Simulation summary

Formula	Symmetry	Functional	Remark	Maximum atomic magnetic moment μ_max [Bohr magnetons]	Magnetic polarization J [T]	min(E_non-FM) − E_FM [meV per magnetic atom]
Y7GeVW7O32	P1	r2SCAN+U	the magnetic order is undecided	0.79	0.16	0.0